First-principles data

Calculations on GdRh2In in I4/mmm with GGA-PBEsol yield a conventional cell volume of 142.3 Å³ and a number of atoms in the cell of 8.

With MACE-MPA-0 (machine-learned potential), we obtain for TaVN2 in P-6 a volume of the conventional unit cell (Z = 3) of 120.4 Å³.

With SevenNet-0+D3(BJ) (machine-learned potential), we obtain for PrBiTe2Cl2 in P4mm a unit cell volume (Z = 1) of 168.2 Å³.

Calculations on Sr3LaZnRuO8 in Amm2 with r²SCAN yield a unit cell volume of 387.5 Å³ and a number of atoms in the cell of 28.